Calculated properties

When tetragonal Ce5O4N [I4/m] is calculated with DFT-r2SCAN, the volume per atom is 15.9 Å^3/atom.
We ran r2SCAN+D4 on monoclinic HfTe3 (hafnium tritelluride) [P21/m] and found that its calculated density is 7.90 g cm⁻³, its formation energy with respect to competing phases is 22 meV atom⁻¹ and its total DOS at the Fermi energy is 0.31 per eV per atom.
When orthorhombic TbWC2 [Pnma] is calculated with DFT-r2SCAN, the elastic stiffness constant C11 is 401 GPa, the elastic stiffness constant C12 is 140 GPa, the elastic stiffness constant C13 is 143 GPa, the elastic stiffness constant C22 is 311 GPa, the elastic stiffness constant C23 is 155 GPa and the elastic stiffness constant C33 is 383 GPa.
When rhombohedral ZnMn3O7 [R-3] is calculated with r2SCAN+U+rVV10, the elastic stiffness constant C15 is 2.8 GPa.
When tetragonal PdPt6Sb [P4/mmm] is calculated with DFT-r2SCAN, the reflectance at a wavelength of 450 nm is 60 %, the reflectance at a wavelength of 550 nm is 64 %, the reflectance at a wavelength of 633 nm is 66 % and the reflectance at a wavelength of 650 nm is 66 %.
When hexagonal Mg3Pd2AgIn3 [P-62m] is calculated with DFT-r2SCAN, the interband ε_2 at 0.5 eV is 83, the interband ε_2 at 0.75 eV is 62, the interband ε_2 at 1 eV is 42, the interband ε_2 at 1.25 eV is 38, the interband ε_2 at 1.5 eV is 24 and the interband ε_2 at 2 eV is 10.
We ran DFT-r2SCAN on tetragonal NbCu3Zn2 [P4/mmm] and found that its interband ε_2 at 0.5 eV is 128, its interband ε_2 at 0.75 eV is 62, its interband ε_2 at 1 eV is 27, its interband ε_2 at 1.25 eV is 15, its interband ε_2 at 1.5 eV is 9.7 and its interband ε_2 at 2 eV is 6.5.
We ran DFT-r2SCAN on cubic Ba2LaAsO6 [Fm-3m] and found that its volume per atom is 14.9 Å^3/atom.
We ran SevenNet-0 (machine-learned potential) on tetragonal SrRuP [P4/nmm] and found that its bulk modulus K is 34 GPa.
When monoclinic C4H10CdN6OS2 [P2/c] is calculated with r2SCAN + spin-orbit coupling, the magnitude of the valence-band spin splitting is 0.00 meV, the valence-band spin-splitting strength α_v is 0.00 eV Å, the spin-orbit-induced spin splitting in the conduction band is 0.00 meV and the conduction-band spin-splitting coefficient α is 0.00 eV Å.
We ran r2SCAN+U+rVV10 on Rb2LiCrCl6 [P-3m1] and found that its V_zz at the Cl nucleus is 11.0 ×10²¹ V/m², its η_Q(Cl) is 0.20, its magnitude of the Cl quadrupole coupling constant is 21.7 MHz and its highest zero-field quadrupole resonance frequency of the Cl nuclei is 10.9 MHz.
When orthorhombic Mg4Ni [Ibam] is calculated with DFT-r2SCAN, the V_zz at the Ni nucleus is -4.71 ×10²¹ V/m², the η_Q(Ni) is 0.25, the magnitude of the Ni quadrupole coupling constant is 18.5 MHz and the highest zero-field quadrupole resonance frequency of the Ni nuclei is 9.32 MHz.